DFT results

Compound & Symmetry & Case & Method & Remark & Electronic heat capacity coefficient γ [mJ/(mol K²)] & expt. \\
\hline
CrWMo2Pt8 & I4/mmm & - & PBEsol+DMFT & - & 36.23 & - \\
InRuIrSn & Imm2 & - & PBEsol+DMFT & - & 4.252 & - \\
YScPd2 & Fm-3m & on the lattice of YScCu2 & PBEsol+DMFT & - & 5.756 & - \\
Co1 Ta4 W5 & No. 123 & - & PBEsol+DMFT & - & 40.38 & - \\
MgTi2O4 & Cmcm & +3% biaxial strain in the (001) plane & PBEsol+DMFT & - & 9.975 & - \\
ordered Ta$_{1.5}$Nb$_{0.5}$Ni & No. 42 & - & PBEsol+DMFT & - & 8.796 & - \\
Ti2ZnSn & P4/mmm & - & PBEsol+DMFT & - & 13.528 & - \\
In1 Mo4 Ti1 & No. 216 & - & PBEsol+DMFT & - & 13.122 & - \\
CoPtAl2 & R3 & - & PBEsol+DMFT & - & 9.016 & - \\
Nb2 Si1 & No. 140 & cell parameters taken from Mo$_2$Si & PBEsol+DMFT & - & 4.905 & - \\
Co2 Mg1 Si1 & No. 225 & - & PBEsol+DMFT & - & 4.592 & - \\
Re5Ni & P4/mmm & - & PBEsol+DMFT & - & 15.048 & - \\
O4 Ru1 V1 & No. 65 & - & PBEsol+DMFT & - & 13.704 & - \\
ordered CoGa$_{0.75}$Al$_{0.25}$ & No. 166 & - & PBEsol+DMFT & - & 3.254 & - \\
Ir1 Nb4 Ti4 (100) surface & No. 139 & t$_{film}$ = 9.6 Å & PBEsol+DMFT & - & 31.221 & - \\
manganese tetraboride (MnB$_4$) & - & thin (010)-oriented layer, ~11 Å thick, outermost B replaced by Ga & PBEsol+DMFT & - & 6.735 & - \\
Hf2Ir2CoNiGa2 & P-4m2 & - & PBEsol+DMFT & - & 24.696 & - \\
Gd3 O1 Ti1 & No. 115 & cell parameters taken from Gd$_3$ZrO & PBEsol+DMFT & - & 13.230 & - \\
Ti2HfN3 & Immm & - & PBEsol+DMFT & - & 6.936 & - \\
Ni1 P1 Sc1 (010) surface & No. 62 & t$_{film}$ = 5.6 Å & PBEsol+DMFT & - & 4.827 & - \\
Ni1 Pt5 (10-10) surface & No. 189 & t$_{film}$ = 4.1 Å & PBEsol+DMFT & - & 52.662 & - \\
Ga1 Ir1 Mn1 & No. 107 & - & PBEsol+DMFT & not the ground state & 27.543 & - \\
Rh1 Sn2 & No. 64 & uniaxially strained by -2% along [100] & PBEsol+DMFT & - & 1.956 & - \\
rock-salt titanium(IV) carbide (TiC) & - & - & PBEsol+DMFT & - & 0.666 & Sommerfeld coefficient 0.51 mJ/(mol K²) (B1 (NaCl type)) \\